* Nb2MoIn (P4/mmm): r2SCAN meta-GGA L* 80, CIELAB a* -1, b* -3, colour coordinate C* (CIELAB) 3
* copper aluminum tin selenide (CuAlSnSe₄) (I-4, tetragonal), +1% biaxial strain in the (001) plane: PET-OMAD-S (machine-learned potential) V/N 24 Å^3/atom
* C₂₀Br₁₄N₄ (P-1, triclinic), at 3 GPa: r2SCAN+D3(BJ)-ATM (remark: doubtful) direction-averaged hole mass mh (harmonic mean) 1.778 mₑ
* intermetallic MnRhPdPt (Pmmm, orthorhombic): r2SCAN meta-GGA DOS at EF with SOC 0.86 per eV per atom
* erbium palladium silicide (Er₂PdSi₃) (P6/mmm, hexagonal), (21-31) face: r2SCAN meta-GGA surface energy 1.5 J/m2
* intermetallic Ca₂Hg (Pnma, orthorhombic): r2SCAN meta-GGA DOS at EF with SOC 0.79 per eV per atom
* intermetallic TaIr₅ (Cmmm, orthorhombic), -0.75% biaxial strain in the (001) plane: HSE06 hybrid DFT (remark: without LO-TO splitting) ω_max(Γ) 224 cm^-1
* IrAs3 (Im-3), (310) surface, ending in As over 2 As and 2 As: r2SCAN meta-GGA work function 5.0 eV
* yttrium gallium chloride (YGaCl) (P-3m1, trigonal): r2SCAN+rVV10 V/N 24 Å^3/atom
* yttrium cobalt palladium carbide (Y₂CoPdC) (P4/mmm, tetragonal), +2% biaxial strain in the (001) plane: BEEF-vdW calculated band-gap energy 0.0 eV
* erbium manganese silicide (ErMn₂Si₂) (I4/mmm, tetragonal): r2SCAN meta-GGA L* 74, CIELAB a* 3, b* 0.00, colour coordinate C* (CIELAB) 3
* bismuth zirconium oxide (Bi₅Zr₂O₁₂) (C2/m, monoclinic): r2SCAN meta-GGA nearest-neighbour Zr–O distance 2.08 Å, nearest-neighbour Bi–O distance 2.22 Å
* bismuth aluminum selenide (BiAl₂Se₄) (P4/nnc, tetragonal): HSE06+D3 total magnetic moment per atom 0.0 μB per atom
* Ca3In2Ga9 (Immm): r2SCAN meta-GGA per-atom electron population of the occupied In(5s) states 1.1, centroid of the occupied In 5s PDOS (EF = 0) -5.44 eV, per-atom electron population of the occupied In(5p) states 2.0, centroid of the occupied In 5p PDOS (EF = 0) -3.77 eV, per-atom electron population of the occupied Ga(4s) states 1.2, centroid of the occupied Ga 4s PDOS (EF = 0) -6.36 eV
* rhombohedral GeTe(11-20)/cubic LaAlO₃(110) heterojunction: r2SCAN+rVV10 with HSE06 band edges valence band lineup (GeTe measured from LaAlO₃) 3.49 eV, conduction band lineup (GeTe measured from LaAlO₃) -0.670 eV
* intermetallic Cu₂Au₃Al₂ (C2/m, monoclinic): r2SCAN meta-GGA DOS at EF with SOC 0.27 per eV per atom
* Rb₂PdSSe (Cmc2₁, orthorhombic), neutral missing Rb atom (9-fold site), 30-atom cell: r2SCAN+D3(BJ)-ATM maximum spin magnetic moment on a single atom 0.112 μB
* cesium thallium aluminum chloride (CsTlAl₂Cl₈) (R-3, rhombohedral): r2SCAN+rVV10 EFG tensor eigenvalue Vzz for Cs -4.70 ×10²¹ V/m², ηQ(Cs) 0.00, Cs quadrupolar coupling constant CQ (absolute value) 0.390 MHz, highest ν_NQR(Cs) 0.084 MHz, EFG tensor eigenvalue Vzz for Tl 0.86 ×10²¹ V/m², ηQ(Tl) 0.00
* aluminum titanium oxide (Al₄TiO₈) (C2/m, monoclinic), (20-1) face: r2SCAN meta-GGA surface ionization energy 8.4 eV
* barium ruthenium germanide (BaRuGe₃) (I4mm, tetragonal): r2SCAN meta-GGA C_abs/V of a small sphere in water (400–700 nm) 20 μm²/μm³, C_abs/V of a small sphere in water (700–1350 nm) 4.4 μm²/μm³
* MgAg3B (P63/mmc): LAK calculated band-gap energy 0.0 eV
* silver tellurite (P2₁/c, monoclinic): r2SCAN+rVV10 B0 55 GPa
* gold tin antimonide (Au₃Sn₅Sb) (P2/m, monoclinic): r2SCAN meta-GGA V/N 26 Å^3/atom
* K2NaZn2H5C4O14 (P21/c): r2SCAN+rVV10 ⟨q_Bader⟩(K) 0.89 e, ⟨q_Bader⟩(Na) 0.89 e, ⟨q_Bader⟩(Zn) 1.41 e, ⟨q_Bader⟩(H) 0.64 e, ⟨q_Bader⟩(C) 2.36 e, ⟨q_Bader⟩(O) -1.30 e
* Y2CuIn3 (Cm): r2SCAN meta-GGA bare plasma frequency ωpl 3.33 eV, root mean square (RMS) electron velocity on the Fermi surface 4.60 ×10⁵ m/s, figure of merit ρ0λ 21.9 ×10⁻¹⁶ Ω m², minimum plasma energy ħω_p 3.08 eV, max. plasma freq. 3.71 eV, ρλ product along the best axis 18.2 ×10⁻¹⁶ Ω m²
* (ZrO₂)₀.₅₁₈(Ta₂O₅)₀.₂₀₅(HfO₂)₀.₂₇₇ glass: r2SCAN+rVV10 (remark: a learned potential made the glass) ρ 7.18 g/cm^3
* ZrSiO4 (I-4m2): SCAN0 calculated band-gap energy 6.0 eV [measured: ZrSiO4 (phase not stated): band gap 6.5 eV]
* Ta2NbMo3 (R-3m): PET-MAD-S 1.6 (machine-learned potential) isotropic shear modulus μ (Hill approximation) 52.42 GPa, Young's modulus (Voigt–Reuss–Hill average) 143.4 GPa, c11 250.3 GPa, c12 144.9 GPa, c13 148.4 GPa, c33 242.2 GPa
* Be₂Si₂BiSb₃ (C2, monoclinic): HSE06 hybrid DFT (remark: doubtful: it includes the strain energy of another functional's geometry) ΔHf 0.1 eV/atom
* Cu₂₄AsSe₉S₂(001) slab (P1, triclinic): RPBE (remark: relaxed again to a volume 9% larger than its try's) H adsorption energy (RPBE) 0.66 eV, CO adsorption energy using the revised PBE functional of Hammer, Hansen and Nørskov -0.40 eV, E_ads(H) − E_ads(CO) (RPBE) 1.06 eV
* calcium zinc selenide (Ca₂ZnSe₃) (Cc, monoclinic): r2SCAN+rVV10 lattice thermal conductivity along the a axis at room temperature from the Boltzmann transport equation with r2SCAN 2.11 W m⁻¹ K⁻¹, phonon thermal conductivity along b at room temperature from r²SCAN Boltzmann transport calculations 1.75 W m⁻¹ K⁻¹, c-axis lattice thermal conductivity at room temperature from the Boltzmann transport equation with r2SCAN 1.60 W m⁻¹ K⁻¹, phonon mean free path at which the normalized cumulative κL reaches 0.5 (BTE with r2SCAN, T = 300 K) 34.3 nm, average LTC at room temperature excluding isotope scattering, from r2SCAN Boltzmann transport calculations 1.82 W m⁻¹ K⁻¹, relative weight of four-phonon processes in the scattering of heat-conducting phonons at room temperature (r2SCAN Boltzmann transport) 8.2 %
* fluoborite (Mg₃(BO₃)F₃), Si substituting for B, in the growth that favours it most: r2SCAN with HSE06 band edges formation energy in the +1 charge state with the Fermi level at the valence band maximum -2.12 eV, formation energy in the 0 charge state with the Fermi level at the valence band maximum 1.95 eV, formation energy in the -1 charge state with the Fermi level at the valence band maximum 6.63 eV